First-principles data

crystal & symmetry & case & method & remark & result \\
\hline
lithium thallium plutonium sulfide (Li2Tl2PuS4) & C2/m & - & DFT-r2SCAN & - & distance between the nearest lithium and sulfur atoms 2.41 Å; distance between the nearest plutonium and sulfur atoms 2.71 Å; distance between the nearest thallium and sulfur atoms 3.26 Å \\
CaBiGaO4 & Cmcm & - & r²SCAN shifted to the HSE06 gap with spin–orbit coupling & - & computed optical absorption onset relative to E_g 0.53 eV; direct-transition absorption onset at α = 10 × 10⁴ cm⁻¹ 3.12 eV; α at 589 nm (direct transitions only) 0.00 per μm; ideal solar cell efficiency η (thickness L = 0.5 μm, direct absorption) 4.9 % \\
PS3F & Pc & - & r²SCAN+rVV10 and r²SCAN & - & effective e_33 along the optimum direction 0.18 C/m2; magnitude of d_h 8.6 pC/N; (k_t²)_max 3.6 %; maximum thickness-shear-mode (TSM) coupling coefficient k² 5.2 %; maximum effective transverse piezoelectric coefficient e_31,f 0.14 C/m2; highest piezoelectric harvester figure of merit 0.51 GPa \\
Ni9SnGe2 & P4/mmm & - & DFT-r2SCAN & - & volume-normalised absorption cross-section of a small spherical particle in water over 400–700 nm 19 μm²/μm³; volume-normalised absorption cross-section of a small spherical particle in water over 700–1350 nm 2.4 μm²/μm³ \\
Zr5Sn3Sb & P63/mcm & - & DFT-r2SCAN & - & spectral position of the reflectivity minimum 530 nm; R_min at the reflectivity dip 43 % \\
zirconium niobium nitride (Zr3NbN2) & Amm2 & (111) slab & DFT-PBEsol & - & surface energy σ 2.44 J m-2 \\
barium lanthanum tin oxide (BaLa2SnO6) & R3 & - & DFT-HSE06 & - & crystallographic density D_x 6.208 g cm⁻³; mean nearest-neighbour (NN) spacing 2.199 Å; lattice parameter a 6.072 Å; cell parameter along the c axis 15.83 Å; mean distance between the barium site and the 6 closest atoms 2.717 Å \\
La2Y3Co & P-1 & - & DFT-r2SCAN & - & per-atom electron population of the occupied Co(3d) states 7.9; mean energy of the filled cobalt 3d states measured from the Fermi level -1.68 eV \\
yttrium nickel rhodium oxide (Y2NiRhO6) & C2/m & - & r²SCAN+U & - & distance between the nearest nickel and oxygen atoms 1.99 Å; distance between the nearest rhodium and oxygen atoms 1.99 Å; distance between the nearest yttrium and oxygen atoms 2.22 Å \\
spinel zinc rhodium oxide & - & substitutional Li impurity at the Zn site, at the chemical potential limit most favorable to the defect & r²SCAN with HSE06 band edges & further charges may be stable & formation energy at the VBM for charge state -1 1.16 eV \\
SnCo2Zn11Cd4S18 & P3m1 & - & DFT-r2SCAN & - & crystallographic density D_x 4.36 g cm⁻³; formation energy with respect to competing phases 40 meV atom⁻¹; crystal binding energy relative to isolated atoms 3.22 eV per atom \\
Y2Co5P2 & P4/mmm & - & DFT-r2SCAN & - & net spin moment 0.14 μB/atom \\